Computed values

compound, symmetry, functional, result
trigonal SrMg₅N₄, P3̄m1, HSE06, volume of the conventional unit cell 127.5 Å³; number of formula units Z 1
orthorhombic Sr₂Fe₄GeP₃, Amm2, vdW-DF3-opt2, unit cell volume 321.8 Å³; number of formula units Z 2; volume per atom 16.09 Å³